Eu2Mn15Ga2C3 [R-3m] | PBE+U | cell volume V (hexagonal axes, 66 atoms): 842.2 Å³
PdNiSi2 [P2_1, no. 4] | MACE-MPA-0 (machine-learned potential) | conventional cell volume (Z = 2): 101.5 Å³
NaLi2MgAlS4 [Cc, no. 9] | r2SCANh | volume of the unit cell (Z = 4): 698.4 Å³
NbTe4 (niobium tetratelluride) [P4/mcc, no. 124] | HISS+SOC | unit cell volume: 292.3 Å³ | number of atoms in the cell: 10
Ti4Fe8Sn3C [Pm-3m] | LDA | unit cell volume: 191.9 Å³ | number of atoms in the cell: 16
Ca2Mg3Au4 [P2_1/c, no. 14] | r²SCAN | unit cell volume: 386.5 Å³ | number of atoms in the cell: 18
SrLaCu2Al12 [I4/mmm, no. 139] | PET-OMAD-S (machine-learned potential) | volume of the conventional unit cell (32 atoms): 608.7 Å³
CuInGeS4 [I-4, no. 82] | LDA | volume of the conventional unit cell (14 atoms): 293.2 Å³
Cs5TlCl6 [C2/m, no. 12] | r2SCAN+rVV10 | cell volume V: 953.0 Å³ | number of formula units Z: 2
Ir2Co5Ni3 [P3m1, no. 156] | PET-OMat-S (machine-learned potential) | unit-cell volume (Z = 1): 118.7 Å³
Hf3PtS4Te4 [P2/m, no. 10] | r2SCAN+D3(BJ) | cell volume V (12 atoms): 319.0 Å³ | volume per atom: 26.58 Å³
NaBiSTe [R3m, no. 160] | PET-OMAD-S (machine-learned potential) | volume of the conventional unit cell (hexagonal axes): 331.6 Å³ | number of formula units Z: 3 | volume per atom: 27.64 Å³
Al6Sn5 [R-3c, no. 167] | r²SCAN | unit cell volume (hexagonal axes): 1664 Å³ | number of formula units Z: 6 | volume per atom: 25.21 Å³
spinel MnFe2O4 [Fd-3m] | r2SCAN+U | conventional cell volume: 621.0 Å³ | number of formula units Z: 8
Cu2GaBSe4 [I-4, no. 82] | r2SCAN+SOC | volume of the unit cell (16 atoms): 308.7 Å³
HfTiSi2O8 [I-4m2, no. 119] | SevenNet-l3i5+D3(BJ) (machine-learned potential) | unit cell volume (24 atoms): 248.1 Å³ | volume per atom: 10.34 Å³